We ran PBEsol on BiPtLi (F-43m) and found that its net moment is 0.00 μB/formula unit. When VTi2HfS8 (P2/m) is calculated with LDA (remark: another spin order may be lower), the net moment is 0.65 μB/formula unit. We ran r²SCAN on TlRb3F4 (Pm-3m) and found that its net moment is 0.00 μB/formula unit. We ran r2SCAN+U on UFeBa2O6 (I4/mmm) and found that its net moment is 0.00 μB/formula unit. We ran r2SCAN+rVV10 on CrMnOF5 (P1) and found that its net moment is 0.00 μB/formula unit. We ran r²SCAN on La2B3C5 (Amm2) and found that its net moment is 0.00 μB/formula unit. When Ta3Nb3V2Ir8Ge8 (Pmm2) is calculated with r²SCAN, the net moment is 0.00 μB/formula unit. When CoTa3Hf3Te2 (P-62m) is calculated with r2SCAN+rVV10, the net moment is 0.00 μB/formula unit. When Ni3Co4 (R3) is calculated with r2SCAN+rVV10, the net moment is 9.41 μB/formula unit. When fergusonite NbYO4 (C2/c) is calculated with r²SCAN, the net moment is 0.00 μB/formula unit. We ran revTPSS on SbFeO3 (R3c) and found that its net moment is 0.00 μB/formula unit. We ran r2SCAN+U on CdI2-type CoO2 and found that its net moment is 0.00 μB/formula unit. We ran r²SCAN on Gd3Mg4Ag8 (Fm-3m) and found that its net moment is 7.46 μB/formula unit. When MoMg3O6 (R-3) is calculated with r²SCAN, the net moment is 0.00 μB/formula unit. We ran r2SCAN+U+rVV10 on NiRbI3 (P63/mmc) and found that its net moment is 0.00 μB/formula unit. We ran r²SCAN on B22P4S3 (R-3m) and found that its net moment is 0.00 μB/formula unit. We ran PBE+U on MnCr2Zn2O8 (P21/c) (remark: another spin order may be lower) and found that its net moment is 6.99 μB/formula unit. When Pd11NiLa3Ca (Fmm2) is calculated with r²SCAN, the net moment is 0.00 μB/formula unit. We ran r²SCAN on MgSiN2 (Pmc21) and found that its net moment is 0.00 μB/formula unit. We ran r2SCAN+U on YRhNpO6 (P-31c) and found that its net moment is 0.00 μB/formula unit. When AlCuCo (P21/m) is calculated with HSE03 (remark: another spin order may be lower), the net moment is 1.79 μB/formula unit. When Fe2GeO5 (Pbam) is calculated with HSE06, the net moment is 0.00 μB/formula unit. When Nb11Ta7Te24 (P2/m) is calculated with rev-vdW-DF2 (remark: the magnetic order is undecided), the net moment is 0.45 μB/formula unit. When NbTi8AlCa10Si10O50 (P-1) is calculated with r2SCAN+U, the net moment is 0.00 μB/formula unit.